Crystal  Space group  System  Functional  Formation energy from the elements [eV per atom]
YCu$_3$B$_2$  P6/mmm  -  DFT (PBEsol)  0.00
Hf$_5$Te$_4$  I4/m  -  DFT (r2SCAN)  -0.72
Tl$_5$VO$_5$  P1  spin-paired calculation  r2SCAN+rVV10  -1.39
CuFeF$_5$  P$\bar{1}$  -  r2SCAN+U  -2.28
CrAu$_5$  Cm  -  DFT (r2SCAN)  -0.03
Ba$_3$PtAs$_4$  Immm  -  r2SCAN+rVV10  -1.09
CsKAgAs  Ama2  -  r2SCAN+SOC  -0.47
CuMg$_{14}$ZnO$_{16}$  Pmmm  -  r2SCAN+U  -2.81
RbNiNpSe$_3$  P2$_1$/m  -  r2SCAN+rVV10  -1.29
Hf$_6$FeRh$_5$  Cmmm  -  DFT (r2SCAN)  -0.77
In$_2$Sn  Fm$\bar{3}$m  -  DFT (r2SCAN)  0.06
ZnFeSn$_2$O$_6$  P1  -  r2SCAN+U  -1.77